DFT results

## monoclinic Li6Zr2O7 (space group C2/c, #15)
r2SCAN results
volume of the unit cell: 625.2 Å³
number of formula units Z: 4